ordered Mg0.5Zn0.5 (No. 65) was studied in r2SCAN, where its convex hull distance ΔE_hull equals 44 meV per atom, its E_coh equals 1.67 eV/atom, its D(EF) equals 0.31 per eV per atom, its unrenormalized Sommerfeld coefficient γ0 equals 0.72 mJ/(mol K²) and its ρ_calc equals 4.27 g/cm³. Mo2AlSi3 (No. 99) was studied in r2SCAN, where its convex hull distance ΔE_hull equals 38 meV per atom, its E_coh equals 5.22 eV/atom, its D(EF) equals 0.43 per eV per atom, its unrenormalized Sommerfeld coefficient γ0 equals 6.06 mJ/(mol K²) and its ρ_calc equals 6.08 g/cm³. Within r2SCAN, Sr2Cr3As2O2 (No. 139) is found to have a convex hull distance ΔE_hull of 0.0 meV per atom, an E_coh of 4.39 eV/atom, a D(EF) of 0.37 per eV per atom, an unrenormalized Sommerfeld coefficient γ0 of 7.83 mJ/(mol K²) and a ρ_calc of 5.57 g/cm³. RbKHg2As2 (P-3m1) was studied in r²SCAN+rVV10, where its convex hull distance ΔE_hull equals 0.0 meV per atom, its E_coh equals 2.01 eV/atom, its D(EF) equals 0.03 per eV per atom, its unrenormalized Sommerfeld coefficient γ0 equals 0.48 mJ/(mol K²), its ρ_calc equals 6.20 g/cm³ and its formation energy with SOC equals -0.472 eV/atom. Sr3Pd4Si2 (No. 12) was studied in r2SCAN, where its convex hull distance ΔE_hull equals 47 meV per atom, its E_coh equals 4.18 eV/atom, its D(EF) equals 0.48 per eV per atom, its unrenormalized Sommerfeld coefficient γ0 equals 10.17 mJ/(mol K²) and its ρ_calc equals 6.13 g/cm³. LaNi2Al (No. 51) was studied in r2SCAN, where its convex hull distance ΔE_hull equals 53 meV per atom, its E_coh equals 4.65 eV/atom, its D(EF) equals 0.46 per eV per atom, its unrenormalized Sommerfeld coefficient γ0 equals 4.36 mJ/(mol K²) and its ρ_calc equals 6.56 g/cm³. BaSc(AsO4)2 (C2/m) was studied in r2SCAN, where its convex hull distance ΔE_hull equals 117 meV per atom, its E_coh equals 5.04 eV/atom, its D(EF) equals 0.36 per eV per atom, its unrenormalized Sommerfeld coefficient γ0 equals 10.1 mJ/(mol K²) and its ρ_calc equals 4.10 g/cm³. Ba2AgAl3Ge4 (No. 115) was studied in r2SCAN, where its convex hull distance ΔE_hull equals 67 meV per atom, its E_coh equals 3.72 eV/atom, its D(EF) equals 0.20 per eV per atom, its unrenormalized Sommerfeld coefficient γ0 equals 4.8 mJ/(mol K²) and its ρ_calc equals 5.49 g/cm³. Na2B29 (Imm2) was studied in r2SCAN, where its convex hull distance ΔE_hull equals 60 meV per atom, its E_coh equals 5.88 eV/atom, its D(EF) equals 0.10 per eV per atom, its unrenormalized Sommerfeld coefficient γ0 equals 7.1 mJ/(mol K²) and its ρ_calc equals 2.40 g/cm³. AgCuHgSnSe4 (No. 82) was studied in r²SCAN+rVV10, where its convex hull distance ΔE_hull equals 23 meV per atom, its E_coh equals 3.07 eV/atom, its D(EF) equals 0.006 per eV per atom, its unrenormalized Sommerfeld coefficient γ0 equals 0.120 mJ/(mol K²), its ρ_calc equals 6.46 g/cm³ and its formation energy with SOC equals -0.283 eV/atom. Within r2SCAN, Y3Cu2In (P4/mmm) is found to have a convex hull distance ΔE_hull of 43 meV per atom, an E_coh of 4.11 eV/atom, a D(EF) of 0.63 per eV per atom, an unrenormalized Sommerfeld coefficient γ0 of 9.00 mJ/(mol K²) and a ρ_calc of 6.20 g/cm³. Fe3Ni2 (No. 53) was studied in r2SCAN, where its convex hull distance ΔE_hull equals 77 meV per atom, its E_coh equals 4.67 eV/atom, its D(EF) equals 0.62 per eV per atom, its unrenormalized Sommerfeld coefficient γ0 equals 7.35 mJ/(mol K²) and its ρ_calc equals 8.30 g/cm³. Sc2PdGa (No. 51) was studied in r2SCAN, where its convex hull distance ΔE_hull equals 1 meV per atom, its E_coh equals 4.54 eV/atom, its D(EF) equals 0.51 per eV per atom, its unrenormalized Sommerfeld coefficient γ0 equals 4.80 mJ/(mol K²) and its ρ_calc equals 6.03 g/cm³. Within r2SCAN, HfCu4Si2 (P42/mnm) is found to have a convex hull distance ΔE_hull of 0.0 meV per atom, an E_coh of 4.80 eV/atom, a D(EF) of 0.32 per eV per atom, an unrenormalized Sommerfeld coefficient γ0 of 5.39 mJ/(mol K²), a ρ_calc of 8.74 g/cm³ and a formation energy with SOC of -0.331 eV/atom. Within r2SCAN, PrAl2Si2 (P-3m1) is found to have a convex hull distance ΔE_hull of 7 meV per atom, a D(EF) of 0.34 per eV per atom, an unrenormalized Sommerfeld coefficient γ0 of 4.05 mJ/(mol K²) and a ρ_calc of 3.91 g/cm³. Within r2SCAN, Sc2MnRh3 (No. 65) is found to have a convex hull distance ΔE_hull of 12 meV per atom, an E_coh of 5.49 eV/atom, a D(EF) of 0.29 per eV per atom, an unrenormalized Sommerfeld coefficient γ0 of 4.02 mJ/(mol K²) and a ρ_calc of 8.03 g/cm³. K3Na2CuF9 (No. 11) was studied in r2SCAN, where its convex hull distance ΔE_hull equals 44 meV per atom, its E_coh equals 3.59 eV/atom, its D(EF) equals 0.43 per eV per atom, its unrenormalized Sommerfeld coefficient γ0 equals 15.3 mJ/(mol K²) and its ρ_calc equals 3.07 g/cm³. Mg2Ir5SnB2 (No. 127) was studied in r2SCAN, where its convex hull distance ΔE_hull equals 0.0 meV per atom, its E_coh equals 5.95 eV/atom, its D(EF) equals 0.13 per eV per atom, its unrenormalized Sommerfeld coefficient γ0 equals 3.0 mJ/(mol K²), its ρ_calc equals 13.92 g/cm³ and its formation energy with SOC equals -0.455 eV/atom. Ba3Au4Sn4 (No. 71) was studied in r2SCAN, where its convex hull distance ΔE_hull equals 35 meV per atom, its E_coh equals 3.68 eV/atom, its D(EF) equals 0.57 per eV per atom, its unrenormalized Sommerfeld coefficient γ0 equals 14.9 mJ/(mol K²), its ρ_calc equals 8.65 g/cm³ and its formation energy with SOC equals -0.706 eV/atom. Within r2SCAN, La5AuZn4 (P4/mmm) is found to have a convex hull distance ΔE_hull of 7 meV per atom, an E_coh of 3.33 eV/atom, a D(EF) of 0.89 per eV per atom, an unrenormalized Sommerfeld coefficient γ0 of 20.9 mJ/(mol K²), a ρ_calc of 7.22 g/cm³ and a formation energy with SOC of -0.439 eV/atom. La3AgO (No. 62) was studied in r²SCAN+rVV10, where its convex hull distance ΔE_hull equals 20 meV per atom, its E_coh equals 5.07 eV/atom, its D(EF) equals 0.67 per eV per atom, its unrenormalized Sommerfeld coefficient γ0 equals 7.85 mJ/(mol K²) and its ρ_calc equals 7.07 g/cm³. WFeCo2 (No. 123) was studied in r2SCAN, where its convex hull distance ΔE_hull equals 296 meV per atom, its E_coh equals 5.34 eV/atom, its D(EF) equals 0.31 per eV per atom, its unrenormalized Sommerfeld coefficient γ0 equals 2.92 mJ/(mol K²), its ρ_calc equals 12.79 g/cm³ and its formation energy with SOC equals 0.190 eV/atom. ScMg2Zr (No. 99) was studied in r2SCAN, where its convex hull distance ΔE_hull equals 0.0 meV per atom, its E_coh equals 3.34 eV/atom, its D(EF) equals 0.39 per eV per atom, its unrenormalized Sommerfeld coefficient γ0 equals 3.68 mJ/(mol K²) and its ρ_calc equals 3.31 g/cm³. Rb5UO5 (No. 12) was studied in r²SCAN+U, where its convex hull distance ΔE_hull equals 21 meV per atom, its D(EF) equals 0.12 per eV per atom, its unrenormalized Sommerfeld coefficient γ0 equals 3.1 mJ/(mol K²), its ρ_calc equals 4.01 g/cm³ and its Fermi-level density of states g(EF) in the presence of SOC equals 0.12 per eV per atom.